rock-salt mercury(II) sulfide in Fm-3m by CHGNet 0.3.0 (machine-learned potential) => cell volume 173.9 Å³, number of formula units Z 4, volume per atom 21.74 Å³
ZnSnO3 in R32 by rigid-ion Morse (force field) => cell volume (hexagonal axes) 334.3 Å³, number of formula units Z 6
monoclinic germanium monophosphide by r2SCAN+rVV10 => cell volume (Z = 12) 513.1 Å³
titanium tin sulfide TiSnS4 in P2/m by rVV10 => cell volume (6 atoms) 130.5 Å³
InGeP in P3m1 by OFR2 => cell volume (3 atoms) 62.18 Å³
InGa3PAs3 in Pmm2 by PBE => cell volume 195.0 Å³, number of atoms in the cell 8, volume per atom 24.38 Å³
titanium molybdenum tin sulfide TiMo2SnS8 in C2/m by r2SCAN => cell volume 493.3 Å³, number of atoms in the cell 24
intermetallic NiCu in Cmmm by r2SCAN => cell volume 43.80 Å³, number of atoms in the cell 4
titanium tungsten aluminum carbide Ti3W3Al2C4 in P3m1 by r2SCAN => cell volume 148.3 Å³, number of atoms in the cell 12
anatase (titanium(IV) oxide) by r2SCAN => cell volume 137.5 Å³, number of atoms in the cell 12
C15 LaRu2 in Fd-3m by PBE => cell volume (24 atoms) 458.8 Å³
yttrium scandium indium selenide YSc2In3Se6 in C2/m by r2SCAN+rVV10 => cell volume 623.9 Å³, number of formula units Z 2, volume per atom 26.00 Å³
lanthanum cobalt silicide LaCoSi in P4/nmm by PBEsol => cell volume (Z = 2) 114.6 Å³
Ir2CuAl in P4mm by r2SCAN+rVV10 => cell volume (4 atoms) 52.75 Å³
In6PAs3Sb2 in P3m1 by MACE-MPA-0 (machine-learned potential) => cell volume 297.8 Å³, number of atoms in the cell 12, volume per atom 24.82 Å³
yttrium scandium gallium carbide YSc2GaC in P4/mmm by optB86b-vdW => cell volume 96.40 Å³, number of atoms in the cell 5, volume per atom 19.28 Å³